DFT results

Q: What does PET-OMat-S (machine-learned potential) give for Fe5Co3 (Im-3m)?
A: The volume of the unit cell (Z = 2) is 183.9 Å³.

Q: What does r²SCAN give for ZrSi2-type hafnium digermanide?
A: The volume of the unit cell is 213.5 Å³, the number of formula units Z is 4 and the volume per atom is 17.79 Å³.

Q: What does r²SCAN give for CdAlAsSe (Pca21)?
A: The volume of the unit cell (Z = 4) is 407.0 Å³.

Task: estimate the r²SCAN result for LaZn4 (Cmcm).
Answer: volume of the unit cell 382.2 Å³ and number of atoms in the cell 20

Task: estimate the GGA-PBEsol result for Sc2In3B2N7 (I4mm).
Answer: volume of the unit cell 310.4 Å³ and number of atoms in the cell 28

Task: estimate the GGA-PBEsol result for ZrTaAu8 (Cmmm).
Answer: volume of the unit cell 348.3 Å³, number of atoms in the cell 20 and volume per atom 17.42 Å³

Task: estimate the HSE result for Ga5As2Sb3 (R-3m).
Answer: volume of the unit cell (hexagonal axes) 651.9 Å³ and number of formula units Z 3

Task: estimate the r²SCAN result for Pt5Ru2Al7 (Cmmm).
Answer: volume of the unit cell (Z = 2) 390.1 Å³

Q: What does GGA-PBE give for Ni3In2S2 (R-3m)?
A: The volume of the unit cell (hexagonal axes) is 348.9 Å³ and the number of atoms in the cell is 21.

Task: estimate the HSE result for AgNiZn2 (P4/mmm).
Answer: volume of the unit cell 55.59 Å³ and number of formula units Z 1

Q: What does GGA-PBEsol give for FeSi2 (Cmce)?
A: The volume of the unit cell is 584.0 Å³ and the number of formula units Z is 16.

Task: estimate the GAM result for PtPd2NiGe2 (P-4m2).
Answer: volume of the unit cell (Z = 1) 89.88 Å³

Q: What does GGA-PBE give for platinum (Pt)?
A: The volume of the unit cell (4 atoms) is 62.48 Å³.

Q: What does r²SCAN give for ZrTi2Be2B2 (Cmmm)?
A: The volume of the unit cell (14 atoms) is 165.1 Å³.

Q: What does PET-MAD-S 1.6 (machine-learned potential) give for Mo3Rh2Cu3 (Amm2) (remark: doubtful: it relaxed to a cell whose proportions differ from the given one's by over 8%)?
A: The volume of the unit cell (16 atoms) is 221.1 Å³.

Q: What does revTPSS give for CaTiAu2Ge (I-4m2)?
A: The volume of the unit cell (10 atoms) is 198.1 Å³.

Task: estimate the AM05 result for Hf3ZnAl2 (P4/mmm).
Answer: volume of the unit cell 107.4 Å³ and number of formula units Z 1

Q: What does SevenNet-l3i5 (machine-learned potential) give for Cs3SO4Br (P-43m)?
A: The volume of the unit cell (Z = 1) is 262.5 Å³.

Q: What does GGA-PBEsol give for SrIrRhO6 (P312)?
A: The volume of the unit cell (Z = 1) is 122.4 Å³.

Q: What does GGA-PBEsol give for Al3Ga2As5 (Imm2)?
A: The volume of the unit cell (20 atoms) is 455.6 Å³.

Q: What does r²SCAN give for LiPd4HgP (P4/mmm)?
A: The volume of the unit cell (Z = 1) is 108.5 Å³.

Q: What does GGA-PBEsol give for LiHP2O6 (R32)?
A: The volume of the unit cell (hexagonal axes, Z = 3) is 202.3 Å³.

Task: estimate the GGA-PBEsol result for WRuPtNi (Pmmm).
Answer: volume of the unit cell (4 atoms) 54.19 Å³

Q: What does rigid-ion Morse (force field) give for BaZn2O3 (Immm) (remark: doubtful: it relaxed to a cell whose proportions differ from the given one's by over 8%)?
A: The volume of the unit cell (12 atoms) is 154.6 Å³.